Ta2NiSe4S2 (#12) was studied in r²SCAN+rVV10, where its energy above hull (E_hull) equals 13 meV per atom, its cohesive energy (E_coh) equals 5.12 eV per atom, its DOS at E_F equals 0.16 per eV per atom, its Sommerfeld constant without mass enhancement equals 3.42 mJ/(mol K²), its density ρ equals 7.14 g cm⁻³ and its E_form (SOC) equals -0.835 eV per atom.
Within r²SCAN+rVV10, AgSe (Cmcm) is found to have an energy above hull (E_hull) of 65 meV per atom, a cohesive energy (E_coh) of 2.98 eV per atom, a DOS at E_F of 0.34 per eV per atom, a Sommerfeld constant without mass enhancement of 1.58 mJ/(mol K²) and a density ρ of 6.35 g cm⁻³.
LaFeGe3 (I4mm) was studied in DFT (r2SCAN), where its vib. entropy (50 K) equals 19.0 J/(mol K), its vib. entropy (100 K) equals 62.5 J/(mol K), its vib. entropy (200 K) equals 131.5 J/(mol K), its vib. entropy (298 K) equals 177.5 J/(mol K), its vib. entropy (600 K) equals 262.5 J/(mol K) and its vib. entropy (1000 K) equals 325.5 J/(mol K).
La2AgZn5 (#63) was studied in DFT (r2SCAN), where its energy above hull (E_hull) equals 20 meV per atom, its cohesive energy (E_coh) equals 2.61 eV per atom, its DOS at E_F equals 0.70 per eV per atom, its Sommerfeld constant without mass enhancement equals 13.20 mJ/(mol K²) and its density ρ equals 7.05 g cm⁻³.
Within PBEsol+DMFT, NbTi2O6 (#149) is found to have a Sommerfeld coefficient γ of 28.197 mJ/(mol K²).
Within r²SCAN+rVV10, Ba2PdAu3Bi4 (#115) is found to have an energy above hull (E_hull) of 34 meV per atom, a cohesive energy (E_coh) of 3.64 eV per atom, a DOS at E_F of 0.38 per eV per atom, a Sommerfeld constant without mass enhancement of 9.0 mJ/(mol K²), a density ρ of 10.74 g cm⁻³ and an E_form (SOC) of -0.562 eV per atom.
Ba5PI5 (#12) was studied in r²SCAN+rVV10, where its energy above hull (E_hull) equals 32 meV per atom, its cohesive energy (E_coh) equals 3.74 eV per atom, its DOS at E_F equals 0.44 per eV per atom, its Sommerfeld constant without mass enhancement equals 11.4 mJ/(mol K²), its density ρ equals 4.70 g cm⁻³ and its E_form (SOC) equals -1.734 eV per atom.
Zr6Co2Ir (#71) was studied in DFT (r2SCAN), where its energy above hull (E_hull) equals 51 meV per atom, its cohesive energy (E_coh) equals 5.98 eV per atom, its DOS at E_F equals 0.87 per eV per atom, its Sommerfeld constant without mass enhancement equals 18.54 mJ/(mol K²), its density ρ equals 8.34 g cm⁻³ and its E_form (SOC) equals -0.347 eV per atom.
Within r²SCAN+rVV10, MnIn2Se3S (P1) is found to have a vib. entropy (50 K) of 43.4 J/(mol K), a vib. entropy (100 K) of 105.7 J/(mol K), a vib. entropy (200 K) of 200.9 J/(mol K), a vib. entropy (298 K) of 264.6 J/(mol K), a vib. entropy (600 K) of 382.9 J/(mol K) and a vib. entropy (1000 K) of 471.8 J/(mol K).
MnAlO3 (#2) was studied in r²SCAN+U, where its vib. entropy (50 K) equals 1.5 J/(mol K), its vib. entropy (100 K) equals 9.0 J/(mol K), its vib. entropy (200 K) equals 37.5 J/(mol K), its vib. entropy (298 K) equals 67.0 J/(mol K), its vib. entropy (600 K) equals 138.5 J/(mol K) and its vib. entropy (1000 K) equals 198.0 J/(mol K).
NaSr2RuO6 (#14) was studied in DFT (r2SCAN), where its energy above hull (E_hull) equals 29 meV per atom, its cohesive energy (E_coh) equals 4.80 eV per atom, its DOS at E_F equals 0.43 per eV per atom, its Sommerfeld constant without mass enhancement equals 10.0 mJ/(mol K²) and its density ρ equals 4.95 g cm⁻³.
Within DFT (r2SCAN), Zr2MoRu5B2 (#127) is found to have an energy above hull (E_hull) of 0.0 meV per atom, a cohesive energy (E_coh) of 6.69 eV per atom, a DOS at E_F of 0.29 per eV per atom, a Sommerfeld constant without mass enhancement of 6.8 mJ/(mol K²) and a density ρ of 9.83 g cm⁻³.
Y2Ni3IrSi4 (#115) was studied in DFT (r2SCAN), where its energy above hull (E_hull) equals 0.0 meV per atom, its cohesive energy (E_coh) equals 5.75 eV per atom, its DOS at E_F equals 0.43 per eV per atom, its Sommerfeld constant without mass enhancement equals 10.2 mJ/(mol K²), its density ρ equals 7.29 g cm⁻³ and its E_form (SOC) equals -0.948 eV per atom.
Within DFT (r2SCAN), CoRhSb2 (Pmma) is found to have an energy above hull (E_hull) of 126 meV per atom, a cohesive energy (E_coh) of 4.07 eV per atom, a DOS at E_F of 0.46 per eV per atom, a Sommerfeld constant without mass enhancement of 4.40 mJ/(mol K²), a density ρ of 9.30 g cm⁻³ and an E_form (SOC) of -0.247 eV per atom.
Mn2InCr3Se8 (R-3m) was studied in DFT (r2SCAN), where its C_V at 50 K equals 99 J/(mol K), its C_V at 100 K equals 223 J/(mol K), its C_V at 200 K equals 307 J/(mol K), its C_V at 298 K equals 329 J/(mol K), its C_V at 600 K equals 344 J/(mol K) and its C_V at 1000 K equals 347 J/(mol K).
Within DFT (r2SCAN), Sc5SbSe5 (#12) is found to have an energy above hull (E_hull) of 38 meV per atom, a cohesive energy (E_coh) of 4.97 eV per atom, a DOS at E_F of 0.37 per eV per atom, a Sommerfeld constant without mass enhancement of 9.7 mJ/(mol K²), a density ρ of 4.87 g cm⁻³ and an E_form (SOC) of -1.761 eV per atom.